DFT results

At the PBE level, B2 AuY (Pm-3m) shows a cell volume V of 46.78 Å³ and a number of atoms in the cell of 2. At the PBEsol level, Mg1 Te4 Zn3 (Amm2) shows a cell volume of 467.6 Å³ and a number of formula units Z of 2. According to r2SCAN, N8 Sc3 Ti5 (R-3m) has a conventional cell volume (hexagonal axes) of 487.1 Å³, a number of atoms in the cell of 48 and a volume per atom of 10.15 Å³. At the MACE-MPA-0 (machine-learned potential) level, Al1 Cd1 Cu1 Ni1 (F-43m) shows a cell volume (Z = 4) of 229.1 Å³. According to PBEsol, half-Heusler TaCoSn (F-43m) has a volume of the conventional unit cell (12 atoms) of 204.4 Å³. At the CHGNet 0.3.0 (machine-learned potential) level, Pt1 S1 Te1 (F-43m) shows a unit cell volume of 1194 Å³ and a number of atoms in the cell of 48. At the MACE-MPA-0 (machine-learned potential) level, Hf1 Pt1 (P2_1/m) shows a volume of the unit cell (Z = 2) of 75.59 Å³. At the PBEsol level, Bi1 Sc3 Te2 (Immm) shows a unit cell volume (12 atoms) of 300.0 Å³. According to optB88-vdW, Lu1 Ni1 Si3 (Cmmm) has a unit cell volume of 319.4 Å³ and a number of atoms in the cell of 20. According to r²SCAN+rVV10, Sr2ZnO2(SeO4) (Pca21) has a unit cell volume (Z = 4) of 597.6 Å³ and a volume per atom of 14.94 Å³. At the PBEsol level, LiHg2TlSe2S2 (C2) shows a volume of the unit cell of 415.4 Å³ and a number of atoms in the cell of 16. At the LDA level, Cu2AgInTiSe4 (P-42m) shows a conventional cell volume of 213.0 Å³, a number of formula units Z of 1 and a volume per atom of 23.66 Å³.